[r²SCAN+U] CoFeO12Ta4 (Cmmm): mean Bader basin volume (Co) = 9.3 Å³, mean Bader basin volume (Fe) = 9.5 Å³, mean Bader basin volume (Ta) = 9.0 Å³, mean Bader basin volume (O) = 12.8 Å³
[r²SCAN+U] SrCo4O8 (C2/m), (100) surface, ending in 2 O over 2 Co, from the bulk band edges: surface ionization energy = 7.0 eV
[r²SCAN+rVV10] Cl5FRb2Tc (I4mm): nearest neighbours (Tc–F) = 1.94 Å, nearest neighbours (Tc–Cl) = 2.35 Å, nearest neighbours (Rb–Cl) = 3.44 Å
[PBEsol] AsCaNaO4 (I-4): lowest optical phonon at the zone centre (negative if imaginary) = 108.1 cm⁻¹, mean electronic relative permittivity = 2.533, long-wavelength refractive index (mean over directions) = 1.592, birefringence (extraordinary less ordinary index) = 0.066
[r²SCAN with HSE06 band edges] Cs4H10Mg3 (Cmce), substitutional Al impurity at the Mg site, lattice site 4a (0 0 0), host decomposition products as atomic reservoirs (remark: further charges may be stable): formation energy with Fermi level in mid gap = -0.20 eV
[r²SCAN+rVV10] PtWSe4 (R-3m), 1 + 1 superlattice: volume = 22 Å³/atom
[r²SCAN+D3(BJ)-ATM] MgCdPtO4 (Imma): mean electronic relative permittivity = 5.018, long-wavelength refractive index (mean over directions) = 2.240
[r²SCAN] IrNiY2Zn (Imm2): elastic constant (C44) = 20.4 GPa, elastic constant (C55) = 53.6 GPa, elastic constant (C66) = 28.7 GPa
[r²SCAN+rVV10] C6H10EuN3O11P2 (C2/c): bulk modulus = 32 GPa
[HSE06+TS (on r²SCAN+U+rVV10's structures)] CuN2O6 (P21/c), scheme: MBD-FI, parts: layers: exfoliation energy in HSE06+TS = 8.0 meV/Å²
[r²SCAN] BiCo13La6 (I4/mcm): site moments (Bi) = -0.03 μB
[r²SCAN+rVV10] Cr2FeO8Sr (P-3), substitutional N impurity at the O site (1-fold site), 1/24 substitution (remark: doubtful: it includes the strain energy of another functional's geometry): substitution energy = 3.2 eV